According to r²SCAN, PdAuBi2 (P-3m1) has a superconducting energy gap of 0.12 meV, a London penetration depth λ_L of 39 nm, a coherence length of 1100 nm, a γ (with electron-phonon mass enhancement) of 5.7 mJ/(K² mol of formula units), a spin-summed Fermi-level DOS of 0.39 per eV per atom and a ħω_p of 6.3 eV.
According to r²SCAN, ScGe2 (scandium digermanide) (#63) has a superconducting energy gap of 0.18 meV, a spread in the pairing gap Δ of 43 %, a London penetration depth λ_L of 43 nm, a coherence length of 580 nm, a γ (with electron-phonon mass enhancement) of 3.9 mJ/(K² mol of formula units) and a spin-summed Fermi-level DOS of 0.37 per eV per atom.
At the r²SCAN level, Ti2GeN (P63/mmc) shows a superconducting energy gap of 0.20 meV, a spread in the pairing gap Δ of 81 %, a London penetration depth λ_L of 46 nm, a coherence length of 380 nm, a γ (with electron-phonon mass enhancement) of 6.7 mJ/(K² mol of formula units) and a spin-summed Fermi-level DOS of 0.48 per eV per atom.
According to PBEsol + SOC, CuInSn (F-43m) has a superconducting energy gap of 0.025 meV, a London penetration depth λ_L of 31 nm, a coherence length of 7000 nm, a γ (with electron-phonon mass enhancement) of 3.5 mJ/(K² mol of formula units), a spin-summed Fermi-level DOS of 0.35 per eV per atom and a ħω_p of 7.6 eV.
At the r²SCAN level, Hf2Nb2Zn (#139) shows a superconducting energy gap of 1.1 meV, a spread in the pairing gap Δ of 41 %, a London penetration depth λ_L of 52 nm, a coherence length of 43 nm, a γ (with electron-phonon mass enhancement) of 24 mJ/(K² mol of formula units) and a spin-summed Fermi-level DOS of 1.09 per eV per atom.
According to r²SCAN, LuNiGe2 (Cmcm) has a superconducting energy gap of 0.14 meV, a spread in the pairing gap Δ of 89 %, a London penetration depth λ_L of 51 nm, a coherence length of 660 nm, a γ (with electron-phonon mass enhancement) of 5.1 mJ/(K² mol of formula units) and a spin-summed Fermi-level DOS of 0.36 per eV per atom.
According to r²SCAN, CaPdPb (#189) has a superconducting energy gap of 0.070 meV, a London penetration depth λ_L of 64 nm, a coherence length of 1000 nm, a γ (with electron-phonon mass enhancement) of 5.0 mJ/(K² mol of formula units), a spin-summed Fermi-level DOS of 0.48 per eV per atom and a ħω_p of 3.7 eV.
At the r²SCAN level, Pd3Se4 (Fd-3m) shows a superconducting energy gap of 0.029 meV, a London penetration depth λ_L of 84 nm, a coherence length of 1900 nm, a γ (with electron-phonon mass enhancement) of 11 mJ/(K² mol of formula units), a spin-summed Fermi-level DOS of 0.46 per eV per atom and a ħω_p of 2.8 eV.
According to r²SCAN, ScZrN2 (#166) has a superconducting energy gap of 0.65 meV, a spread in the pairing gap Δ of 36 %, a London penetration depth λ_L of 37 nm, a coherence length of 190 nm, a γ (with electron-phonon mass enhancement) of 3.5 mJ/(K² mol of formula units) and a spin-summed Fermi-level DOS of 0.24 per eV per atom.
According to r²SCAN, BaAu5 (#191) has a superconducting energy gap of 0.28 meV, a spread in the pairing gap Δ of 30 %, a London penetration depth λ_L of 46 nm, a coherence length of 320 nm, a γ (with electron-phonon mass enhancement) of 12 mJ/(K² mol of formula units) and a spin-summed Fermi-level DOS of 0.50 per eV per atom.
According to r²SCAN, η-Ti3N2 (R-3m) has a superconducting energy gap of 0.018 meV, a London penetration depth λ_L of 80 nm, a coherence length of 2700 nm, a γ (with electron-phonon mass enhancement) of 5.5 mJ/(K² mol of formula units), a spin-summed Fermi-level DOS of 0.35 per eV per atom and a ħω_p of 2.8 eV.
According to r²SCAN, HfPdGa (P-62c) has a superconducting energy gap of 0.17 meV, a spread in the pairing gap Δ of 34 %, a London penetration depth λ_L of 130 nm, a coherence length of 200 nm, a γ (with electron-phonon mass enhancement) of 3.8 mJ/(K² mol of formula units) and a spin-summed Fermi-level DOS of 0.35 per eV per atom.
At the r²SCAN level, Zr4C3N (#221) shows a superconducting energy gap of 0.062 meV, a London penetration depth λ_L of 49 nm, a coherence length of 1900 nm, a γ (with electron-phonon mass enhancement) of 4.8 mJ/(K² mol of formula units), a spin-summed Fermi-level DOS of 0.18 per eV per atom and a ħω_p of 4.7 eV.